Computed values

We ran r2SCAN meta-GGA on Be3(AsO4)2·2H2O (C2/c) (remark: without LO-TO splitting) and found that its top zone-centre optical mode is 3668 cm⁻¹.